We ran r2SCAN+rVV10 on C10H9AgF3N3O3S [P-1] and found that its nitrogen 2p occupation number per atom is 3.6, its mean energy of the filled nitrogen 2p states measured from the valence band edge is -3.94 eV, its hydrogen 1s occupation number per atom is 0.6, its mean energy of the filled hydrogen 1s states measured from the valence band edge is -5.48 eV, its sulfur 3p occupation number per atom is 1.4 and its mean energy of the filled sulfur 3p states measured from the valence band edge is -6.31 eV.

We ran r2SCAN+rVV10 on C8H24FeN2Se10Sn4 [I-4] and found that its tin 5s occupation number per atom is 1.3, its mean energy of the filled tin 5s states measured from the valence band edge is -8.95 eV, its tin 5p occupation number per atom is 1.6, its mean energy of the filled tin 5p states measured from the valence band edge is -4.08 eV, its carbon 2p occupation number per atom is 3.0 and its mean energy of the filled carbon 2p states measured from the valence band edge is -7.26 eV.

When Cs2PbPoSe [No. 11] is calculated with r2SCAN+rVV10, the cesium 5p occupation number per atom is 6.0, the mean energy of the filled cesium 5p states measured from the valence band edge is -8.58 eV, the lead 6s occupation number per atom is 1.8, the mean energy of the filled lead 6s states measured from the valence band edge is -7.54 eV, the lead 6p occupation number per atom is 2.0 and the polonium 6p occupation number per atom is 4.7.

When Au5Zn4Bi [No. 123] is calculated with r2SCAN meta-GGA, the bismuth 6p occupation number per atom is 3.3 and the DOS-weighted average of E − E_F over occupied Bi 6p states is -3.59 eV.

When Gd2VO4(AsO4) [No. 119] is calculated with r2SCAN meta-GGA, the arsenic 4s occupation number per atom is 0.5, the mean energy of the filled arsenic 4s states measured from the valence band edge is -7.85 eV, the arsenic 4p occupation number per atom is 1.2, the mean energy of the filled arsenic 4p states measured from the valence band edge is -4.37 eV, the oxygen 2p occupation number per atom is 4.9 and the mean energy of the filled oxygen 2p states measured from the valence band edge is -1.86 eV.

When Y6FeI10 [No. 2] is calculated with r2SCAN+rVV10, the yttrium 4d occupation number per atom is 2.0, the mean energy of the filled yttrium 4d states measured from the valence band edge is -2.68 eV, the iron 3d occupation number per atom is 6.9, the mean energy of the filled iron 3d states measured from the valence band edge is -1.36 eV, the iodine 5p occupation number per atom is 5.3 and the mean energy of the filled iodine 5p states measured from the valence band edge is -3.95 eV.

We ran r2SCAN+rVV10 on C11H9NO2Se [No. 2] and found that its nitrogen 2p occupation number per atom is 3.6, its mean energy of the filled nitrogen 2p states measured from the valence band edge is -3.27 eV, its selenium 4p occupation number per atom is 2.0 and its mean energy of the filled selenium 4p states measured from the valence band edge is -5.43 eV.

When Zr12In3Al [No. 123] is calculated with r2SCAN meta-GGA, the zirconium 4d occupation number per atom is 3.1, the DOS-weighted average of E − E_F over occupied Zr 4d states is -1.44 eV, the indium 5s occupation number per atom is 1.1, the DOS-weighted average of E − E_F over occupied In 5s states is -6.31 eV, the indium 5p occupation number per atom is 2.5 and the DOS-weighted average of E − E_F over occupied In 5p states is -2.34 eV.

When NbSeS [No. 164] is calculated with r2SCAN+rVV10, the niobium 4d occupation number per atom is 4.0, the selenium 4p occupation number per atom is 4.3, the DOS-weighted average of E − E_F over occupied Se 4p states is -2.92 eV, the sulfur 3p occupation number per atom is 4.4 and the DOS-weighted average of E − E_F over occupied S 3p states is -3.41 eV.

We ran r2SCAN+rVV10 on C14H9F5N2O2 [P21] and found that its carbon 2p occupation number per atom is 2.5, its mean energy of the filled carbon 2p states measured from the valence band edge is -4.87 eV, its hydrogen 1s occupation number per atom is 0.6, its mean energy of the filled hydrogen 1s states measured from the valence band edge is -5.91 eV, its oxygen 2p occupation number per atom is 4.7 and its mean energy of the filled oxygen 2p states measured from the valence band edge is -2.40 eV.

When Pt5SiAs [No. 123] is calculated with r2SCAN meta-GGA, the platinum 5d occupation number per atom is 9.0, the DOS-weighted average of E − E_F over occupied Pt 5d states is -3.61 eV, the silicon 3p occupation number per atom is 2.8, the DOS-weighted average of E − E_F over occupied Si 3p states is -5.50 eV, the arsenic 4s occupation number per atom is 1.9 and the DOS-weighted average of E − E_F over occupied As 4s states is -11.30 eV.

When BiPdSe [No. 156] is calculated with r2SCAN meta-GGA, the selenium 4p occupation number per atom is 4.5 and the DOS-weighted average of E − E_F over occupied Se 4p states is -3.11 eV.